Calculated properties

crystal & symmetry & case & method & remark & result \\
\hline
InGaTeS$_{5}$ & #1 & - & mBJ & doubtful & hole eff. mass (directional harmonic avg.) 7.518 m₀ \\
KLiYF$_{5}$(100) & #14 & top layer KF, then F, from the bulk band edges & r2SCAN meta-GGA & - & surface IP 8.2 eV \\
Sr$_{2}$GeSe$_{4}$ & #4 & - & r²SCAN+rVV10 & - & germanium electric field gradient (V$_{zz}$) -1.34 ×10²¹ V/m²; germanium electric field gradient (EFG) asymmetry parameter 0.65; Ge quadrupolar coupling magnitude 6.35 MHz; highest Ge NQR frequency 1.02 MHz \\
ZrNi$_{5}$Si & #123 & - & r2SCAN meta-GGA & - & compression modulus 186 GPa \\
K$_{6}$HgSe$_{4}$ & #186 & - & r²SCAN+rVV10 & - & enthalpy of formation -1.2 eV/atom \\
BaIrGa3 & Pm-3m & - & r2SCAN meta-GGA & - & C$_{abs}$/V of a small sphere in water (400–700 nm) 9.9 μm²/μm³; C$_{abs}$/V of a small sphere in water (700–1350 nm) 5.5 μm²/μm³ \\
Mg$_{2}$CdZnSe$_{4}$ & #121 & - & HSE06 hybrid DFT & - & theoretical energy band gap 2.6 eV \\
SrNi$_{2}$Al & #194 & - & r2SCAN meta-GGA & - & lightness in the CIE L*a*b* color space 76; CIE a* -2; CIELAB b* -1; CIELAB chroma C* 2 \\